Calculated properties

According to r2SCAN + SOC, electrons in the conduction band of InSbSe3 (Cmc21, no. 36) (remark: The undoped crystal's own electrons and holes change the coefficient by 10 μV/K or more up to 10¹⁸ per cm³ at 600 K and up to 10¹⁹ at 900 K, and the second set's often at heavier doping and lower temperature too. Those values hang on the gap, and on giving electrons and holes the same relaxation time. r2SCAN usually makes a gap too narrow. HSE06 gives these bands a gap of 0.58 eV) has a Seebeck coefficient at 600 K and a carrier concentration of 1e+18 cm⁻³ of -300 uV/K, a Seebeck coefficient at 600 K and a carrier concentration of 1e+19 cm⁻³ of -276 uV/K, a Seebeck coefficient at 600 K and a carrier concentration of 1e+20 cm⁻³ of -130 uV/K and a Seebeck coefficient at 600 K and a carrier concentration of 1e+21 cm⁻³ of -78 uV/K. According to r2SCAN, CuMg2Se3 (P63/mcm, no. 193) (remark: has imaginary modes; without LO-TO splitting) has a maximum zone-center phonon frequency (no LO-TO splitting) of 260 cm⁻¹.